Simulation summary

- monoclinic Gd2CuPtAl8Ge4 (C2/m): HISS (remark: another spin order may be lower) total spin moment 14.29 μB/formula unit
- hexagonal LaY (P6_3/mmc): DFT-r2SCAN total spin moment 0.00 μB/formula unit
- monoclinic FeCoPd4Ni5 (Cm): DFT-PBEsol (remark: another spin order may be lower) total spin moment 9.24 μB/formula unit
- tetragonal SrIBr (P4/nmm): HSEsol total spin moment 0.00 μB/formula unit
- Cs2FeF4 (I4/mmm): DFT-r2SCAN total spin moment 0.00 μB/formula unit
- ZrFeRu4 (F-43m): DFT-PBEsol (remark: another spin order may be lower) total spin moment 4.25 μB/formula unit
- ikunolite (Bi4S3): r²SCAN+rVV10 total spin moment 0.00 μB/formula unit
- Ag2ZrCl6 (P-31m): DFT-r2SCAN total spin moment 0.00 μB/formula unit
- cubic BaPt4Ge12 (Im-3): DFT-r2SCAN total spin moment 0.00 μB/formula unit
- tetragonal Cs2NiPdF8 (P4/mmm): r²SCAN+U total spin moment 0.00 μB/formula unit
- tetragonal La4Bi2N (I4/mmm): r²SCAN+rVV10 total spin moment 2.01 μB/formula unit
- tetragonal SrMnZnSb (P4/nmm): HISS (remark: not the ground state; doubtful: it relaxed to a cell whose proportions differ from the given one's by over 8%) total spin moment 4.28 μB/formula unit
- hexagonal K2Hg2I (P6_3/mmc): r²SCAN+rVV10 total spin moment 0.00 μB/formula unit
- tetragonal RaBaSb (I4/mmm): r²SCAN+rVV10 total spin moment 0.00 μB/formula unit
- tetragonal PbCd16Zn15Se32 (I-4m2): HSEsol total spin moment 0.00 μB/formula unit
- cubic Cs2AgPbF6 (Fm-3m): DFT-r2SCAN total spin moment 0.00 μB/formula unit
- orthorhombic LaCo2AsN (Cmcm): DFT-r2SCAN total spin moment 0.00 μB/formula unit
- tetragonal Ti2AuH2 (I4/mmm): DFT-r2SCAN total spin moment 1.43 μB/formula unit
- triclinic PbC6ClF (P1): r²SCAN+rVV10 total spin moment 0.00 μB/formula unit
- tetragonal Li10Mg4O9 (P4_2/nmc): DFT-HSE06 total spin moment 0.00 μB/formula unit
- cubic GdNiSb: DFT-r2SCAN (remark: other calculations of this phase find no net moment) total spin moment 7.00 μB/formula unit
- Zr4MnPdP2 (Pm): DFT-PBEsol (remark: another spin order may be lower) total spin moment 1.61 μB/formula unit
- Hf4IrTl (P4/mmm): vdW-DF-cx total spin moment 0.00 μB/formula unit
- orthorhombic AlOBr (Pmmn): r²SCAN+rVV10 total spin moment 0.00 μB/formula unit